First-principles data

Q: What does revPBE give for inverse spinel Fe<sub>2</sub>TiO<sub>4</sub> (space group Imma)?
A: The unit cell volume is 310.5 Å³ and the number of formula units Z is 4.

Q: What does DFT-r2SCAN give for Mg<sub>3</sub>NbO<sub>4</sub>N (space group P1)?
A: The unit cell volume (Z = 1) is 97.83 Å³.

Task: estimate the rev-vdW-DF2 result for LiAsSe2 (space group Cc).
Answer: unit cell volume (16 atoms) 345.0 Å³

Q: What does DFT-r2SCAN give for ZnWN<sub>2</sub> (space group R3m)?
A: The unit cell volume (hexagonal axes, 12 atoms) is 118.6 Å³.

Q: What does DFT-PBEsol give for Ti<sub>4</sub>TaCu<sub>3</sub> (space group P4/mmm)?
A: The unit cell volume is 117.3 Å³ and the number of atoms in the cell is 8.

Q: What does DFT-r2SCAN give for V<sub>2</sub>MoGe<sub>2</sub> (space group P4/mbm)?
A: The unit cell volume is 143.5 Å³ and the number of atoms in the cell is 10.

Task: estimate the SCAN result for δ-WN (space group P-6m2).
Answer: unit cell volume (Z = 1) 20.09 Å³ and volume per atom 10.04 Å³

Task: estimate the DFT-r2SCAN result for Ta<sub>4</sub>NiAl (space group P4/mcc).
Answer: unit cell volume (12 atoms) 196.2 Å³

Task: estimate the PET-OMat-S (machine-learned potential) result for IrCo<sub>3</sub>Ru<sub>2</sub> (space group P-3m1).
Answer: unit cell volume 76.46 Å³ and number of formula units Z 1

Task: estimate the DFT (LDA) result for GaAl<sub>2</sub>As<sub>3</sub> (space group P3m1).
Answer: unit cell volume (Z = 2) 268.4 Å³

Task: estimate the DFT-PBEsol result for Na3AgLi2Sb2 (space group P3m1).
Answer: unit cell volume (Z = 1) 186.4 Å³

Q: What does GFN1-xTB (tight binding) give for InGaN<sub>2</sub> (space group R3m)?
A: The unit cell volume (hexagonal axes) is 179.3 Å³, the number of formula units Z is 3 and the volume per atom is 14.94 Å³.

Q: What does DFT (LDA) give for ZrNH (space group F-43m)?
A: The unit cell volume is 120.8 Å³, the number of atoms in the cell is 12 and the volume per atom is 10.07 Å³.

Q: What does DFT-PBEsol give for TaNb<sub>2</sub>Mo<sub>9</sub> (space group Immm)?
A: The unit cell volume (24 atoms) is 378.9 Å³ and the volume per atom is 15.79 Å³.

Task: estimate the PET-MAD-S 1.6 (machine-learned potential) result for ZnIn<sub>2</sub>SnN<sub>4</sub> (space group Pm).
Answer: unit cell volume 116.6 Å³ and number of atoms in the cell 8

Q: What does BEEF-vdW give for CaCo<sub>2</sub>Si<sub>2</sub> (space group I4/mmm)?
A: The unit cell volume (Z = 2) is 150.6 Å³ and the volume per atom is 15.06 Å³.